First-principles data

QSGW with the vertex predicts that In3Ru (P42/mnm, #136) (at the r2SCAN geometry) has a computed Eg^dir of 0.82 eV.